Computed values

With r2SCAN, we obtain for BaCaMgF6 (P-31c) a shear modulus of 22.3 GPa, an E of 59.4 GPa, a negative ratio of transverse to axial strain of 0.33, a crystal density of 3.50 g/cm3, a B of 56.4 GPa and an elastic anisotropy index Aᵁ of 1.4.

Calculations on Zr$_{3}$TiSb$_{2}$P$_{2}$ (P3m1) with r2SCAN yield a Fermi-level density of states g(E$_{F}$) in the presence of SOC of 0.28 per eV per atom.

Calculations on Ba$_{3}$BN$_{3}$ (P4/mmm) with r2SCAN + SOC (remark: The undoped crystal's own electrons and holes change the coefficient by 10 μV/K or more up to 10¹⁸ per cm³ at 600 K and up to 10¹⁹ at 900 K, and the second set's often at heavier doping and lower temperature too. Those values hang on the gap, and on giving electrons and holes the same relaxation time. r2SCAN usually makes a gap too narrow. HSE06 gives these bands a gap of 1.31 eV) yield an undoped electrical conductivity over relaxation time along the a axis at 600 K of 0.0063 ×10¹⁸ per Ω m s, an undoped electrical conductivity over relaxation time along the a axis at 900 K of 0.14 ×10¹⁸ per Ω m s, a σ$_{cc}$/τ at zero doping and T = 600 K of 0.0011 ×10¹⁸ per Ω m s and a σ$_{cc}$/τ at zero doping and T = 900 K of 0.032 ×10¹⁸ per Ω m s.

With HSE06, we obtain for AgSb$_{2}$F$_{12}$ (P$\bar{1}$) a highest Ag on-site moment magnitude within atom-centered spheres of 0.67 μB.

Calculations on LaIrSb2 (Cmmm) with r2SCAN+rVV10 yield a bare intraband plasma frequency ħω_p of 2.61 eV, a lowest bare plasma energy over all polarisations of 1.83 eV, an energy of the lowest plasmon mode of 15.32 eV, a solar absorptance α$_{s}$ (opaque) of 51 %, a VLT (10 nm film) of 24 % and a width of the hyperbolic region of 0.00 eV.

Calculations on CoPdGeSi$_{3}$ (R3m) (on the lattice of CoNiGeSi3) with MACE-MPA-0 (machine-learned potential) yield a G$_{VRH}$ of 19.15 GPa, an isotropic Young's modulus in the Voigt–Reuss–Hill (VRH) scheme of 55.83 GPa, a C$_{11}$ of 266.1 GPa, a C$_{12}$ of 196.0 GPa, a C$_{13}$ of 214.2 GPa and a C$_{33}$ of 220.7 GPa.

Calculations on CrPd2Ag (P4/mmm) with r2SCAN yield a mean Bader atomic volume of chromium of 11.4 Å^3, a mean Bader atomic volume of palladium of 17.2 Å^3 and a mean Bader atomic volume of silver of 15.9 Å^3.

Calculations on Nb2MoW (Ama2) with WC (remark: doubtful: it includes the strain energy of another functional's geometry) yield an enthalpy of mixing ΔH$_{mix}$ from the Pm$\bar{3}$n end members Nb$_{3}$W and Mo$_{3}$W of -20.38 meV atom⁻¹.

With r2SCAN + SOC, we obtain for W$_{2}$Co$_{21}$B$_{6}$ (Fm$\bar{3}$m) a m$_{L}$(W) with spins along the a direction of 0.011 μB.

With r2SCAN+rVV10, we obtain for TeSeF (P$\bar{1}$) an ε′(633 nm) of 5.9 and an imaginary relative permittivity (2nk) at 633 nm of 7.1.

With r2SCAN, we obtain for HgSnAs$_{2}$ (I$\bar{4}$2d) (remark: without scattering by electrons) a lattice contribution to the thermal conductivity along a at room temperature (Boltzmann transport, r2SCAN functional) of 1.03 W/(m K), a b-axis lattice thermal conductivity at room temperature from the Boltzmann transport equation with r2SCAN of 1.03 W/(m K), a lattice thermal conductivity κ$_{L}$ in the c direction at room temperature from the phonon BTE with the r2SCAN functional of 1.11 W/(m K), an isotope-pure κ$_{ph}$ at room temperature, averaged over directions (BTE, r2SCAN) of 1.06 W/(m K) and a highest principal lattice thermal conductivity (LTC) at room temperature from an r2SCAN phonon BTE calculation of 1.11 W/(m K).

With rVV10, we obtain for an atomically thin sheet of NbMoS$_{3}$Se (Cm) (2 layers) a cleavage energy of 0.49 J m⁻².

With r2SCAN, we obtain for LaRhCuAl$_{2}$ (P4/nmm) (remark: metallic, and in good metals electrons carry most of the heat) a B/G of 2.07, a longitudinal elastic wave velocity (v$_{l}$) of 4.99 km s⁻¹, a transverse sound velocity of 2.70 km s⁻¹, a v$_{m}$ of 3.02 km s⁻¹, a Θ$_{D}$ of 339 K and a κ$_{L}$,min of 0.82 W/(m K).

Calculations on SrBi$_{4}$ZnO$_{12}$ (P2$_{1}$/m) with r2SCAN+rVV10 yield a volume per atom of 14.9 Å³ per atom.

With r2SCAN, we obtain for KCoS$_{2}$ (P$\bar{3}$m1) a r²SCAN energy gap without spin-orbit interaction of 1.32 eV.

Calculations on the (010) face of CuCrTeO$_{6}$ (Pc) with r2SCAN+U yield a surface energy γ of 0.80 J m⁻².

With r2SCAN, we obtain for Ru$_{2}$HfAl (P4/mmm) a density of states at the Fermi level of 0.47 per eV per atom.

With r2SCAN with HSE06 band edges, we obtain for interstitial Sr in SrY2O4 (Fd-3m) (in the growth that favours it most) (remark: further charges may be stable) a formation energy (charge +2, Fermi level at VBM) of -5.68 eV.

Calculations on the (110) face of W$_{2}$MoGe$_{3}$Si$_{3}$ (I4mm) (9.2 Å film) with HSE12s yield a DOS near E$_{F}$ (about ±0.2 eV) of 0.380 states/eV per atom.

Calculations on La2Rh4GeSi3 (P-4m2) with r2SCAN yield a mean Bader atomic volume of lanthanum of 20.0 Å^3, a mean Bader atomic volume of rhodium of 19.9 Å^3, a mean Bader atomic volume of germanium of 15.4 Å^3 and a mean Bader atomic volume of silicon of 14.3 Å^3.

With HSE06, we obtain for Co7Al (Fm-3m) (+1.5% uniaxial strain along [001]) (remark: without LO-TO splitting) a top zone-centre optical mode of 348 1/cm.

Calculations on Y2ScTe (Amm2) with r2SCAN+rVV10 yield an ε$_{2}$ at 3 eV excluding the intraband (Drude) term of 8.1 and an ε$_{2}$ at 5 eV excluding the intraband (Drude) term of 7.5.

With r2SCAN, we obtain for sulfur in aluminum at 800 K a free energy change per solute atom on segregation from the bulk to grain boundaries of -1.04 eV, a ΔE$_{seg}$ (deepest site) of -1.35 eV and a volume misfit of the solute atom of 6.94 Å^3.

Calculations on LaAuO$_{3}$ (Pbcm) with r2SCAN yield a shear modulus of 51 GPa and an E of 133 GPa.